Computed values

With r2SCAN, we obtain for CoNi$_{3}$ (#164) a unit cell volume (Z = 3) of 126.7 Å³ and a volume per atom of 10.56 Å³. Calculations on RbAuCl4 (C2/c) with PBE yield a volume of the conventional unit cell (24 atoms) of 787.0 Å³.